DFT results

At the HSE06 + SOC level, monoclinic AsIn3Te3 [No. 8] shows an undoped electrical conductivity over relaxation time at room temperature of 0.00067 ×10¹⁸ per Ω m s, an undoped electrical conductivity over relaxation time at 600 K of 0.078 ×10¹⁸ per Ω m s and an undoped electrical conductivity over relaxation time at 900 K of 0.47 ×10¹⁸ per Ω m s. At the HSE06 + SOC level, V2Mo2O11 [R-3m] shows an undoped electrical conductivity over relaxation time at 900 K of 0.00030 ×10¹⁸ per Ω m s. According to r2SCAN + SOC, BiZrO4 [P-1] (remark: The undoped crystal's own electrons and holes change the coefficient by 10 μV/K or more up to 10¹⁸ per cm³ at 900 K, and the second set's often at heavier doping and lower temperature too. Those values hang on the gap, and on giving electrons and holes the same relaxation time. r2SCAN usually makes a gap too narrow. HSE06 gives these bands a gap of 2.26 eV) has an undoped electrical conductivity over relaxation time at 900 K of 0.0010 ×10¹⁸ per Ω m s. According to r2SCAN + SOC, tetragonal AgGaMg2Te4 [No. 121] has an undoped electrical conductivity over relaxation time at 900 K of 0.00034 ×10¹⁸ per Ω m s. According to HSE06 + SOC, 2H-tungsten(IV) telluride has an undoped electrical conductivity over relaxation time at 600 K of 0.00092 ×10¹⁸ per Ω m s and an undoped electrical conductivity over relaxation time at 900 K of 0.038 ×10¹⁸ per Ω m s. According to HSE06 + SOC, tetragonal H2Na2Pd [No. 139] has a σa/τ (undoped, 300 K) of 62 ×10¹⁸ per Ω m s, a σa/τ (undoped, 600 K) of 66 ×10¹⁸ per Ω m s, a σa/τ (undoped, 900 K) of 74 ×10¹⁸ per Ω m s, an undoped electrical conductivity over relaxation time along the c axis at room temperature of 4.5 ×10¹⁸ per Ω m s, an undoped electrical conductivity over relaxation time along the c axis at 600 K of 4.5 ×10¹⁸ per Ω m s and an undoped electrical conductivity over relaxation time along the c axis at 900 K of 4.7 ×10¹⁸ per Ω m s. According to HSE06 + SOC, orthorhombic Ag2SeSnTe2 [No. 36] has a σa/τ (undoped, 300 K) of 0.00044 ×10¹⁸ per Ω m s, a σa/τ (undoped, 600 K) of 0.054 ×10¹⁸ per Ω m s, a σa/τ (undoped, 900 K) of 0.30 ×10¹⁸ per Ω m s, a conductivity-to-relaxation-time ratio (undoped, b direction, 300 K) of 0.00072 ×10¹⁸ per Ω m s, a conductivity-to-relaxation-time ratio (undoped, b direction, 600 K) of 0.084 ×10¹⁸ per Ω m s and a conductivity-to-relaxation-time ratio (undoped, b direction, 900 K) of 0.46 ×10¹⁸ per Ω m s. At the r2SCAN + SOC level, CdS [P63mc] shows a σa/τ (undoped, 900 K) of 0.00035 ×10¹⁸ per Ω m s. At the HSE06 + SOC level, BaCa2Sb2 [P-3m1] shows an undoped electrical conductivity over relaxation time at 900 K of 0.00042 ×10¹⁸ per Ω m s. According to r2SCAN + SOC, Cu2HgSiTe3S [Cm] (remark: The undoped crystal's own electrons and holes change the coefficient by 10 μV/K or more up to 10¹⁸ per cm³ at 300 K, up to 10¹⁹ at 600 K and up to 10²⁰ at 900 K, and the second set's often at heavier doping and lower temperature too. Those values, of which some even have their sign reversed, hang on the gap, and on giving electrons and holes the same relaxation time. r2SCAN usually makes a gap too narrow. HSE06 gives these bands a gap of 0.70 eV) has an undoped electrical conductivity over relaxation time at room temperature of 0.030 ×10¹⁸ per Ω m s, an undoped electrical conductivity over relaxation time at 600 K of 0.46 ×10¹⁸ per Ω m s and an undoped electrical conductivity over relaxation time at 900 K of 1.6 ×10¹⁸ per Ω m s. At the r2SCAN + SOC level, AgCuIn2Se4 [I-4] (remark: The undoped crystal's own electrons and holes change the coefficient by 10 μV/K or more up to 10¹⁸ per cm³ at 300 K, up to 10¹⁹ at 600 K and up to 10²⁰ at 900 K, and the second set's often at heavier doping and lower temperature too. Those values, of which some even have their sign reversed, hang on the gap, and on giving electrons and holes the same relaxation time. r2SCAN usually makes a gap too narrow. HSE06 gives these bands a gap of 0.77 eV) shows an undoped electrical conductivity over relaxation time at room temperature of 0.12 ×10¹⁸ per Ω m s, an undoped electrical conductivity over relaxation time at 600 K of 0.80 ×10¹⁸ per Ω m s and an undoped electrical conductivity over relaxation time at 900 K of 2.0 ×10¹⁸ per Ω m s. According to r2SCAN + SOC, monoclinic CaS2Sn [No. 11] (remark: The undoped crystal's own electrons and holes change the coefficient by 10 μV/K or more up to 10¹⁸ per cm³ at 900 K, and the second set's often at heavier doping and lower temperature too. Those values hang on the gap, and on giving electrons and holes the same relaxation time. r2SCAN usually makes a gap too narrow. HSE06 gives these bands a gap of 0.81 eV) has an undoped electrical conductivity over relaxation time at room temperature of 1e-05 ×10¹⁸ per Ω m s, an undoped electrical conductivity over relaxation time at 600 K of 0.0096 ×10¹⁸ per Ω m s and an undoped electrical conductivity over relaxation time at 900 K of 0.11 ×10¹⁸ per Ω m s.